Task: estimate the r²SCAN result for Hf8V (space group I4/mmm).
Answer: conventional cell volume 381.0 Å³ and number of formula units Z 2